Computed values

r2SCAN with spin–orbit coupling gives p-type carriers in lanthanum copper magnesium sulfide (LaCuMg₂S₄) (Cmcm) a max. power factor/τ (T = 300 K) of 6.8 ×10¹⁰ W/(m K² s), a max. power factor/τ (T = 600 K) of 17 ×10¹⁰ W/(m K² s) and a max. power factor/τ (T = 900 K) of 27 ×10¹⁰ W/(m K² s).
HSE06 with spin–orbit coupling predicts that p-type carriers in mercury beryllium telluride (HgBeTe₂) (Cm) has a max. power factor/τ (T = 300 K) of 4.7 ×10¹⁰ W/(m K² s), a max. power factor/τ (T = 600 K) of 15 ×10¹⁰ W/(m K² s) and a max. power factor/τ (T = 900 K) of 27 ×10¹⁰ W/(m K² s).
r2SCAN with spin–orbit coupling predicts that p-type carriers in lanthanum silver sulfide (La₅AgS₈) (I4̄) has a max. power factor/τ (T = 300 K) of 12 ×10¹⁰ W/(m K² s), a max. power factor/τ (T = 600 K) of 21 ×10¹⁰ W/(m K² s) and a max. power factor/τ (T = 900 K) of 23 ×10¹⁰ W/(m K² s).
HSE06 with spin–orbit coupling predicts that p-type carriers in Na₃BO₃ (P2₁/c) (remark: The holes are so heavy that they may hop rather than move in bands, which the calculation assumes) has a max. power factor/τ (T = 300 K) of 6.8 ×10¹⁰ W/(m K² s), a max. power factor/τ (T = 600 K) of 7.7 ×10¹⁰ W/(m K² s) and a max. power factor/τ (T = 900 K) of 6.8 ×10¹⁰ W/(m K² s).